Simulation summary

Within r2SCAN+rVV10, Zn3Pb2S2Te3 (R3m) is found to have a volume of the conventional unit cell (hexagonal axes, Z = 3) of 905.9 Å³. Within PET-OMAD-S (machine-learned potential), Ag2KCsTe2 (P-3m1) is found to have a unit cell volume of 200.6 Å³ and a number of formula units Z of 1. Within DFT (PBEsol), Zn2HgSe3 (Cc) is found to have a cell volume V of 582.6 Å³ and a number of atoms in the cell of 24. Within PET-OMat-S (machine-learned potential), NiIrRu2Si8 (P2/m) is found to have a unit cell volume of 179.2 Å³ and a number of formula units Z of 1. Within DFT (r2SCAN), Al2(SeO3)3 (aluminium selenite) (P63/m) is found to have a cell volume V (Z = 2) of 370.2 Å³. AlGaFe2 (I4/mmm) was studied in DFT (r2SCAN), where its cell volume equals 102.9 Å³ and its number of formula units Z equals 2. Within r2SCAN+D3(BJ), HgZn3Te4 (Cm) is found to have a volume of the unit cell of 474.4 Å³, a number of atoms in the cell of 16 and a volume per atom of 29.65 Å³. YTe (P4/nmm) was studied in r2SCAN+SOC, where its volume of the conventional unit cell (Z = 2) equals 117.0 Å³. Al4AuRuY2 (Amm2) was studied in DFT (r2SCAN), where its unit-cell volume equals 309.4 Å³, its number of formula units Z equals 2 and its volume per atom equals 19.34 Å³. BiHf4Y (Cmcm) was studied in DFT (r2SCAN), where its cell volume (Z = 4) equals 590.4 Å³. AuPtCuCa6 (P312) was studied in PET-MAD-S 1.6 (machine-learned potential), where its unit-cell volume equals 296.4 Å³ and its number of formula units Z equals 1. Within DFT-LDA, PtNaRbH2 (R3m) is found to have a cell volume V (hexagonal axes, 15 atoms) of 336.4 Å³. Within DFT (PBEsol), B2 ZnY (Pm-3m) is found to have a unit cell volume of 43.61 Å³, a number of formula units Z of 1 and a volume per atom of 21.81 Å³. Within DFT (r2SCAN), ZnV (P4/mmm) is found to have a volume of the unit cell (2 atoms) of 27.72 Å³ and a volume per atom of 13.86 Å³. B2 MgRh was studied in PET-OMAD-S (machine-learned potential), where its unit-cell volume equals 29.25 Å³, its number of formula units Z equals 1 and its volume per atom equals 14.63 Å³. Within AM05, GeBi2Se2Te2 (I-4m2) is found to have a unit-cell volume (Z = 2) of 425.9 Å³. CsNaHgO2 (I4mm) was studied in LAK, where its unit-cell volume (Z = 2) equals 250.2 Å³ and its volume per atom equals 25.02 Å³. Within DFT (r2SCAN), Rh4LiGaGe2 (P4/mmm) is found to have a unit cell volume (Z = 1) of 105.8 Å³. CrHf4 (I4/m) was studied in DFT (r2SCAN), where its cell volume V equals 200.3 Å³ and its number of atoms in the cell equals 10. Within r2SCAN+D3(BJ), Ga2RaBr6 (R3) is found to have a conventional cell volume (hexagonal axes) of 998.3 Å³ and a number of atoms in the cell of 27. Within r2SCAN+U, Ti2CuO5 (C2/c) is found to have a cell volume V of 339.8 Å³ and a number of formula units Z of 4. Within DFT (r2SCAN), V6CN (P21/c) is found to have a unit-cell volume (Z = 2) of 186.6 Å³ and a volume per atom of 11.66 Å³. Ir5Co3Ru4 (C2) was studied in MACE-MPA-0 (machine-learned potential), where its unit-cell volume (Z = 2) equals 324.4 Å³. InZn2AgS4 (I-4) was studied in hybrid DFT (HSE06), where its cell volume equals 354.6 Å³ and its number of formula units Z equals 2. GaB2NSb2 (P3m1) was studied in DFT-LDA, where its unit cell volume (6 atoms) equals 93.66 Å³. Within DFT (PBEsol), CdPt (R-3m) is found to have a unit cell volume (hexagonal axes, Z = 3) of 100.2 Å³. Within DFT (r2SCAN), InAlPt2Ta2 (P-4m2) is found to have a cell volume (6 atoms) of 115.1 Å³. In2V3TaC2 (P3m1) was studied in optB88-vdW, where its unit cell volume equals 113.5 Å³ and its number of formula units Z equals 1. AuNa3Te2 (I4132) was studied in DFT (PBEsol), where its unit cell volume equals 1437 Å³ and its number of atoms in the cell equals 48. Sr3CrO5 (P4/ncc) was studied in r2SCAN+U, where its conventional cell volume (Z = 4) equals 551.9 Å³ and its volume per atom equals 15.33 Å³. Within WC, Cd3STe2 (P-3m1) is found to have a cell volume (Z = 1) of 148.2 Å³. Within DFT (r2SCAN), AlCaGe3 (P4/nmm) is found to have a cell volume V (Z = 2) of 213.6 Å³ and a volume per atom of 21.36 Å³.